Calculations on Ti2Fe3Sb in No. 164 with r2SCAN yield a unit-cell volume (Z = 1) of 85.62 Å³.
Calculations on Ca3MgNi14 in R3m with r2SCAN yield a conventional cell volume (hexagonal axes) of 731.7 Å³, a number of atoms in the cell of 54 and a volume per atom of 13.55 Å³.
With r2SCAN, we obtain for NaSr4Ge3 in No. 140 a unit cell volume of 1023 Å³ and a number of atoms in the cell of 32.
With vdW-DF-C09, we obtain for MoO3-II in P21/m a volume of the conventional unit cell (Z = 2) of 97.08 Å³.
With r2SCAN, we obtain for TaRu8 in No. 139 a unit cell volume of 253.6 Å³, a number of atoms in the cell of 18 and a volume per atom of 14.09 Å³.
Calculations on C21H13NOS2 in No. 2 with r2SCAN+rVV10 yield a cell volume of 778.2 Å³, a number of atoms in the cell of 76 and a volume per atom of 10.24 Å³.
With PET-OMat-S (machine-learned potential), we obtain for Sc2PN in No. 123 a unit cell volume of 61.76 Å³, a number of atoms in the cell of 4 and a volume per atom of 15.44 Å³.
Calculations on GaScAl2B2N6 in No. 8 with PET-OMAD-S (machine-learned potential) yield a unit-cell volume of 246.3 Å³ and a number of atoms in the cell of 24.
With r2SCAN, we obtain for Na5C4S2 in No. 71 a unit cell volume of 1577 Å³, a number of formula units Z of 8 and a volume per atom of 17.92 Å³.
Calculations on MgCd2SSe2 in No. 8 with PBEsol yield a cell volume (Z = 2) of 314.6 Å³ and a volume per atom of 26.22 Å³.
Calculations on ScTi2C2N in No. 156 with r2SCAN yield a cell volume V of 63.48 Å³ and a number of atoms in the cell of 6.
Calculations on Tb2Pd2In in No. 127 with r2SCAN yield a unit-cell volume (10 atoms) of 219.7 Å³.